Simulation summary

[r2SCAN+rVV10] C16H7CuN9 (P-1, triclinic): bulk modulus B = 15 GPa
[r2SCAN] Ba3Sc2MoO9 (P-3m1): bulk modulus B = 141 GPa
[r2SCAN+rVV10] Cs4H5Rb (R-3m, rhombohedral): bulk modulus B = 11 GPa
[r2SCAN] Ir3MnY2 (P63/mmc, hexagonal): bulk modulus B = 168 GPa
[r2SCAN] Ge2Ru2Tb (I4/mmm, tetragonal): bulk modulus B = 148 GPa
[r2SCAN+U] FeO5V2 (Cmcm, orthorhombic): bulk modulus B = 192 GPa
[r2SCAN] Ba6CaSr2 (P21/m, monoclinic): bulk modulus B = 10 GPa
[r2SCAN+rVV10] AsBiHg (P3m1, trigonal): bulk modulus B = 29 GPa
[PBEsol] Al3GaN4 (Cm, monoclinic): bulk modulus B = 199 GPa
[r2SCAN] GaGe5Mn6Zr (P-6m2, hexagonal): bulk modulus B = 138 GPa
[r2SCAN] B2Ru5Sc2Ta (P4/mbm, tetragonal): bulk modulus B = 239 GPa
[PET-OMat-S+D3(BJ) (machine-learned potential)] YScIn2N4 (P2/m): bulk modulus B = 173 GPa
[r2SCAN] Mo3TiV3 (P-1, triclinic): bulk modulus B = 192 GPa
[r2SCAN] La2MgAlN (P4/mmm): bulk modulus B = 71 GPa
[r2SCAN] Au3In4Rb (P4/mmm, tetragonal): bulk modulus B = 51 GPa
[r2SCAN] Al2Co3Sc (P-3m1, trigonal): bulk modulus B = 134 GPa
[r2SCAN] AgIrLa2Zn (P21/m, monoclinic): bulk modulus B = 54 GPa
[r2SCAN] CaRh3Sc2 (P4/mmm, tetragonal): bulk modulus B = 114 GPa
[r2SCAN+rVV10] GaSc5Te4 (I4/m, tetragonal): bulk modulus B = 67 GPa
[GAM] Hg4ZnSe2Te3 (R3m): bulk modulus B = 30 GPa
[r2SCAN+U] CaMnSbO6 (P-31c): bulk modulus B = 111 GPa
[r2SCAN] AlBaIn3 (I4mm, tetragonal): bulk modulus B = 44 GPa
[r2SCAN+rVV10] AsCsNb2Se2 (P-6m2, hexagonal): bulk modulus B = 85 GPa
[r2SCAN] cubic SrTiO3 (Pm-3m): bulk modulus B = 190 GPa [expt.: bulk modulus = 179 GPa]